DFT results

formula; symmetry; method; reflectance at a wavelength of 450 nm [%]; reflectance at a wavelength of 550 nm [%]; reflectance at a wavelength of 633 nm [%]; reflectance at a wavelength of 650 nm [%]
Sc₂ZnIn intermetallic; Fm3̄m, #225; r²SCAN; 48; 53; 55; 56
CrCu₄Sn intermetallic; F4̄3m, #216; r²SCAN; 60; 70; 68; 68
SrZnGe (strontium zinc germanide); P6₃/mmc, #194; r²SCAN; 34; 51; 50; 50
NdMg3; Fm-3m; r²SCAN; 52; 59; 53; 54
Zr₄IrCu₃ intermetallic; R3̄m, #166; r²SCAN; 42; 50; 60; 61
Mg₃Pd₂Ga₄ intermetallic; C2/m, #12; r²SCAN; 68; 65; 64; 64
IrPtZnGa intermetallic; F4̄3m, #216; r²SCAN; 48; 48; 51; 52
Sr₂Cu₄BiSb₃ (strontium copper bismuth antimonide); P4̄m2, #115; r²SCAN; 50; 42; 34; 31